Calculations on Ta₃W₂Ru (P4/mmm) with SevenNet-l3i5 (machine-learned potential) yield a unit-cell volume (6 atoms) of 100.1 Å³.
With rVV10, we obtain for Au₂AsPSe₈ (P1) a unit-cell volume of 347.8 Å³ and a number of atoms in the cell of 12.
Calculations on GaPO₄ (gallium(III) phosphate) (I-4) with MACE-MPA-0 (machine-learned potential) yield a unit-cell volume (12 atoms) of 192.2 Å³.
Calculations on Sn₄SbSe₇ (Cm) with r2SCAN+rVV10 yield a unit-cell volume of 646.6 Å³ and a number of formula units Z of 2.
With r2SCAN+rVV10, we obtain for K₃Bi₂Br₉ (R32) a unit-cell volume (hexagonal axes, Z = 3) of 1680 Å³.
With PET-OMat-S (machine-learned potential), we obtain for ZrAuAg₂ (I4/mmm) a unit-cell volume (Z = 2) of 148.8 Å³.
Calculations on Li₂ZnZrSb₈O₁₆ (C222) with r2SCAN+rVV10 yield a unit-cell volume (56 atoms) of 857.4 Å³.
With PBEsol, we obtain for MgLaSi₂ (I4₁/amd) a unit-cell volume of 671.6 Å³, a number of atoms in the cell of 32 and a volume per atom of 20.99 Å³.